DFT results

| Compound | Symmetry | Functional | Remark | E_f [eV per atom] | experiment |
|---|---|---|---|---|---|
| Ni7AlGe2 | I4/mmm | r²SCAN | - | -0.26 | - |
| C26H18F8N4O8 | P-1 | r2SCAN+rVV10 | - | -0.54 | - |
| Ca2BrCl7 | P1 | r²SCAN | - | -1.61 | - |
| potassium metaperiodate | I41/a | B3LYP | - | -0.62 | formation enthalpy -461 kJ/mol (298 K) |
| NbSiP | P4/nmm | r²SCAN | - | -0.72 | - |
| Ag2SiTe3 | Imm2 | mBEEF | doubtful: it includes the strain energy of another functional's geometry | -0.13 | - |
| Ag2MgSiS4 | I-42m | r2SCAN+rVV10 | - | -0.75 | - |
| In4SeS3 | Cm | DFT-LDA | - | -0.59 | - |
| HfMoCo2Si4 | Pmmm | r²SCAN | - | -0.21 | - |
| Sc3NbSn2C2 | P3m1 | r²SCAN | - | -0.72 | - |
| PtSnTe | Pbca | r2SCAN+rVV10 | - | -0.56 | - |
| Mg3Pt3Ge | R-3m | PET-MAD-S 1.6 (machine-learned potential) | - | -0.70 | - |
| TiNi5Pt6 | Cmmm | r²SCAN | - | -0.37 | - |
| Ni5Cu2Sn | I4/mmm | r²SCAN | - | -0.02 | - |
| Pb2YNbO6 | C2/m | GGA-PBEsol | - | -2.40 | - |
| Ca4SnBi4 | P3m1 | r²SCAN | - | -0.81 | - |